First-principles data

Within DD-r²SCANH, Ba5Bi2O2 (space group P4/mmm, tetragonal) is found to have a calculated largest energy gap near the Fermi level of 0.980 eV and a calculated energy gap between occupied and unoccupied states of 0.980 eV.

Na4CaP6O18 (space group C2/c, monoclinic) was studied in r2SCAN, where its effective hole mass along a direction tilted 5° from the c axis equals 8.3 m0, its hole effective mass at 5° from the normal to the bc plane equals 26 m0 and its b-axis hole effective mass equals 47 m0.

Within r2SCAN, Sr2BiV3O11 (space group P-1, triclinic) is found to have an incompressibility of 70 GPa.

Bi2Te3(0001) covered by MoB2(10-14) was studied in r²SCAN+rVV10, where its shortest interfacial contact distance equals 2.75 angstrom and its interface dipole (ID) equals 0.512 eV.

Within PBEsol, monoclinic WO3 (space group P21/c, monoclinic) (pressurized to 5 GPa) is found to have a lowest optical phonon frequency at Γ (imaginary shown as negative) of 41.26 cm^-1.

Within r2SCAN, substitutional Ga on the Si site complexed with substitutional Ga on the Si site (GaSi–GaSi) in zinc-blende Si0.5Ge0.5 (space group F-43m, cubic) (ordered alloy structure) is found to have a complex binding energy (> 0 is attractive) for (Ga(Si)–Ga(Si))²⁻ from Ga(Si)⁻ + Ga(Si)⁻ of -0.30 eV.

YMnTe3 (space group P-1) was studied in r²SCAN+rVV10, where its largest site-resolved magnetic moment equals 4.35 Bohr magnetons, its net magnetization equals 0.00 T and its min(E_non-FM) − EFM equals -29 meV per magnetic atom.

MgGa2Se4 (space group I-42m, tetragonal) was studied in r²SCAN+rVV10, where its splitting of the top two valence bands equals 0.00 eV.